Computed values

compound, symmetry, theory, result
ordered MoS0.5Te0.5Se, "Pm, monoclinic", rev-vdW-DF2, unit cell volume (6 atoms) 126.9 Å³; volume per atom 21.16 Å³
Ag4(SeO3)Se, P213, HSE, cell volume 661.3 Å³; number of formula units Z 4
Bi2 O2 Te1, "I4/mmm, tetragonal", PBE+D3(BJ), conventional cell volume 204.3 Å³; number of atoms in the cell 10
C2 Si1 Zr1, "P63mc, hexagonal", GGA-PBE, volume of the conventional unit cell (8 atoms) 107.9 Å³
Cu1 Pd2 Ta1, "I4/mmm, tetragonal", HISS, conventional cell volume 115.5 Å³; number of formula units Z 2
Co1 Hf1 Ni1 Si2, "I-4m2, tetragonal", r²SCAN, volume of the conventional unit cell (10 atoms) 131.6 Å³
Ba1 Li2 Mg1 O8 P2, "P-3, trigonal", r²SCAN, unit cell volume 155.5 Å³; number of formula units Z 1
Bi2OS2, Ibam, r2SCAN+D3(BJ), unit cell volume 432.1 Å³; number of formula units Z 4
Ag1 K1 O3 S1 Zn3, "Cm, monoclinic", r²SCAN, cell volume V (18 atoms) 290.9 Å³
Al2 As1 P1, "R3m, rhombohedral", LDA, unit-cell volume (hexagonal axes) 253.8 Å³; number of formula units Z 3
Ca1 Cd1 P4 Si2, "I-4, tetragonal", r2SCANh, unit cell volume 348.6 Å³; number of formula units Z 2
Sc2 Zn6 Zr1, "P6/mmm, hexagonal", GGA-PBEsol, conventional cell volume 149.5 Å³; number of atoms in the cell 9
Ti2WMoSe8, Cm, r2SCAN+rVV10, volume of the conventional unit cell 512.6 Å³; number of atoms in the cell 24; volume per atom 21.36 Å³
TaMoCo6, P4/mmm, GGA-PBEsol, unit cell volume (8 atoms) 90.64 Å³; volume per atom 11.33 Å³
Ge2 V1 W1, "Pmm2, orthorhombic", LDA, volume of the unit cell (4 atoms) 57.99 Å³; volume per atom 14.50 Å³
wurtzite CdTe, P63mc, Stillinger-Weber (force field), cell volume (Z = 2) 135.9 Å³
Cu2 O7 P1 V1, "Cm, monoclinic", r2SCAN+U, cell volume V (22 atoms) 262.7 Å³
Co1 Ga12 Pr4, "Im-3m, cubic", GGA-PBE, unit-cell volume 683.4 Å³; number of atoms in the cell 34
Pd1 Se4 Te1, "P2/m, monoclinic", PET-OMAD-S (machine-learned potential), unit cell volume (Z = 1) 133.1 Å³
N1 Sc2, "R-3m, rhombohedral", r2SCAN+rVV10, "cell volume V (hexagonal axes, Z = 3) 142.6 Å³; volume per atom 15.84 Å³"
Mg5 O6 Zn1, "C2/m, monoclinic", rigid-ion Morse (force field), cell volume (24 atoms) 226.7 Å³
Ba1 Be1 P2 Sr1, "C2/m, monoclinic", r²SCAN, unit-cell volume 501.6 Å³; number of formula units Z 4
chalcopyrite CuInSe2, "I-42d, tetragonal", r²SCAN, unit cell volume 393.3 Å³; number of formula units Z 4; volume per atom 24.58 Å³
Cs, "Im-3m, cubic", PBE+D3(BJ), volume of the conventional unit cell 232.5 Å³; number of atoms in the cell 2